Simulation summary

* Hf2In2C (space group R-3m): r2SCAN C 2p PDOS per atom integrated over occupied states 3.3, carbon 2p band centre (filled states only, Fermi level at zero) -3.72 eV
* Co3Ga8Pd2 (space group Cmmm): r2SCAN Ga 4p PDOS per atom integrated over occupied states 2.1, gallium 4p band centre (filled states only, Fermi level at zero) -3.94 eV
* GaLa2Ru2Sn (space group Cm): r2SCAN Ga 4s PDOS per atom integrated over occupied states 1.2, gallium 4s band centre (filled states only, Fermi level at zero) -6.26 eV, Ga 4p PDOS per atom integrated over occupied states 2.1, gallium 4p band centre (filled states only, Fermi level at zero) -2.20 eV, Sn 5s PDOS per atom integrated over occupied states 1.3, tin 5s band centre (filled states only, Fermi level at zero) -7.59 eV
* RbSb2Se4 (space group P-1): r²SCAN+rVV10 Rb 4p PDOS per atom integrated over occupied states 6.0, occupied Rb 4p band center relative to the valence band maximum -11.00 eV, Sb 5s PDOS per atom integrated over occupied states 1.8, occupied Sb 5s band center relative to the valence band maximum -8.62 eV, Sb 5p PDOS per atom integrated over occupied states 2.6, Se 4p PDOS per atom integrated over occupied states 4.5
* Br8CrCsZn2 (space group R-3): r²SCAN+U+rVV10 Cs 5p PDOS per atom integrated over occupied states 6.0, occupied Cs 5p band center relative to the valence band maximum -6.71 eV, Zn 3d PDOS per atom integrated over occupied states 10, occupied Zn 3d band center relative to the valence band maximum -5.94 eV, Cr 3d PDOS per atom integrated over occupied states 4.5, occupied Cr 3d band center relative to the valence band maximum -2.72 eV
* CuF6NiPb (space group C2/c): r²SCAN+U Pb 6s PDOS per atom integrated over occupied states 1.9, occupied Pb 6s band center relative to the valence band maximum -4.65 eV, Pb 6p PDOS per atom integrated over occupied states 0.6, occupied Pb 6p band center relative to the valence band maximum -3.85 eV, Cu 3d PDOS per atom integrated over occupied states 9.1, occupied Cu 3d band center relative to the valence band maximum -3.24 eV
* Se12V7 (space group C2/m): r²SCAN+rVV10 V 3d PDOS per atom integrated over occupied states 3.8, vanadium 3d band centre (filled states only, Fermi level at zero) -2.05 eV, Se 4p PDOS per atom integrated over occupied states 4.4, selenium 4p band centre (filled states only, Fermi level at zero) -3.33 eV
* AuCu2PS4 (space group I-42m): r2SCAN Cu 3d PDOS per atom integrated over occupied states 9.8, occupied Cu 3d band center relative to the valence band maximum -2.02 eV, Au 5d PDOS per atom integrated over occupied states 9.7, occupied Au 5d band center relative to the valence band maximum -3.55 eV, P 3p PDOS per atom integrated over occupied states 2.8, S 3p PDOS per atom integrated over occupied states 4.6
* Ag2O7Pt2 (space group Fd-3m): r2SCAN Ag 4d PDOS per atom integrated over occupied states 9.4, silver 4d band centre (filled states only, Fermi level at zero) -2.89 eV, Pt 5d PDOS per atom integrated over occupied states 7.4, platinum 5d band centre (filled states only, Fermi level at zero) -4.46 eV, O 2p PDOS per atom integrated over occupied states 4.8, oxygen 2p band centre (filled states only, Fermi level at zero) -3.70 eV
* ordered Hg0.5Zn0.5F3 (space group P-1): r2SCAN Hg 5d PDOS per atom integrated over occupied states 9.3, mercury 5d band centre (filled states only, Fermi level at zero) -6.02 eV, Zn 3d PDOS per atom integrated over occupied states 9.8, zinc 3d band centre (filled states only, Fermi level at zero) -4.35 eV, F 2p PDOS per atom integrated over occupied states 5.6, fluorine 2p band centre (filled states only, Fermi level at zero) -2.75 eV
* CGaTi3 (space group C2/m): r2SCAN Ti 3d PDOS per atom integrated over occupied states 2.8, titanium 3d band centre (filled states only, Fermi level at zero) -1.76 eV, Ga 4s PDOS per atom integrated over occupied states 1.2, gallium 4s band centre (filled states only, Fermi level at zero) -6.74 eV, Ga 4p PDOS per atom integrated over occupied states 2.5, gallium 4p band centre (filled states only, Fermi level at zero) -2.70 eV
* C2GeNNb4 (space group P-6m2): r2SCAN C 2p PDOS per atom integrated over occupied states 3.2, carbon 2p band centre (filled states only, Fermi level at zero) -5.02 eV, N 2p PDOS per atom integrated over occupied states 4.1, nitrogen 2p band centre (filled states only, Fermi level at zero) -4.96 eV
* ordered WTe1.5Se0.5 (space group P-6m2): r²SCAN+rVV10 W 5d PDOS per atom integrated over occupied states 5.1, occupied W 5d band center relative to the valence band maximum -2.72 eV, Te 5s PDOS per atom integrated over occupied states 1.8, occupied Te 5s band center relative to the valence band maximum -11.45 eV, Te 5p PDOS per atom integrated over occupied states 4.1, occupied Te 5p band center relative to the valence band maximum -3.34 eV